Simulation summary

formula & space group & functional & result \\
\hline
Ga2Hf8SiGe & P422, tetragonal & hybrid DFT (HSE06) & unit cell volume 233.5 Å³; number of formula units Z 1 \\
ordered CaMgSi0.5Ge2.5 & Pm, monoclinic & DFT (r2SCAN) & unit cell volume 239.7 Å³; number of atoms in the cell 10 \\